DFT results

r2SCAN meta-GGA gives TaW4Mo (P21/m) a bulk modulus K of 292 GPa.
r2SCAN meta-GGA gives CuScSi₃ (No. 10) a bulk modulus K of 112 GPa.
r2SCAN meta-GGA gives GaNi₁₂B₅ (No. 71) a bulk modulus K of 237 GPa.
r²SCAN+rVV10 predicts that C11H13N3O9Zn (P-1) has a bulk modulus K of 22 GPa.
DFT (PBEsol) gives Ti2HfSn (Cmcm) a bulk modulus K of 122 GPa.
r²SCAN+rVV10 predicts that Sr₂SiTe₂S₂ (No. 11) has a bulk modulus K of 37 GPa.
r2SCAN meta-GGA gives dibismuth tetroxide (No. 15) a bulk modulus K of 79 GPa.
r2SCAN meta-GGA predicts that Cu2PdSiSe4 (I-42m) has a bulk modulus K of 75 GPa.
r2SCAN meta-GGA gives Cu₂La (No. 191) a bulk modulus K of 72 GPa.
r2SCAN meta-GGA predicts that GaMoRu₂ (No. 123) has a bulk modulus K of 265 GPa.
r2SCAN meta-GGA gives Ir₂Ba₇O₁₃ (No. 1) a bulk modulus K of 59 GPa.
r2SCAN meta-GGA gives AlNi₃H (No. 221) a bulk modulus K of 206 GPa.
r2SCAN meta-GGA gives Ni₂Mn₂GeSb (No. 122) a bulk modulus K of 114 GPa.
r2SCAN meta-GGA gives Co₃LuPu₄ (No. 140) (remark: doubtful) a bulk modulus K of 63 GPa.
DFT (PBEsol) predicts that CrNbC₂ (No. 166) has a bulk modulus K of 295 GPa.
r2SCAN meta-GGA predicts that Y8IrZn2 (C2/m) has a bulk modulus K of 55 GPa.
r²SCAN+U predicts that VTiCsF₆ (No. 74) has a bulk modulus K of 47 GPa.
r2SCAN meta-GGA predicts that TiNbO4 (I41md) has a bulk modulus K of 228 GPa.
r²SCAN+U predicts that CuNi2AsO6 (R3) has a bulk modulus K of 197 GPa.
r2SCAN meta-GGA gives ZnAgF₆ (No. 163) a bulk modulus K of 43 GPa.
r2SCAN meta-GGA predicts that ZnGaAsS (R3m) has a bulk modulus K of 74 GPa.
r2SCAN meta-GGA predicts that Cd₄Te₃Se (No. 25) has a bulk modulus K of 43 GPa.
DFT (PBEsol) gives Ti2TaNbBi2 (P21/m) (2 + 2 superlattice) a bulk modulus K of 133 GPa.
r²SCANh predicts that garnet-type Al₂Co₃Si₃O₁₂ has a bulk modulus K of 192 GPa.
DFT (PBEsol) gives ZrHf₃O₈ (No. 111) a bulk modulus K of 198 GPa.
r²SCAN+U predicts that SnCoLa₂O₆ (No. 14) has a bulk modulus K of 156 GPa.
r2SCAN meta-GGA gives MnAg₂GeS₄ (No. 82) a bulk modulus K of 61 GPa.
r²SCAN+U gives Cs6Cr2O7 (P21/c) a bulk modulus K of 34 GPa.
r2SCAN meta-GGA predicts that Ir2CuSn4 (R-3m) has a bulk modulus K of 116 GPa.
r2SCAN meta-GGA gives Ir₇Dy₄Ge₆ (No. 229) a bulk modulus K of 174 GPa.
r²SCAN+U gives NiBa₄O₆ (No. 167) a bulk modulus K of 81 GPa.
r2SCAN meta-GGA gives Cu₈Sr₁₆O₂₃ (No. 2) a bulk modulus K of 102 GPa.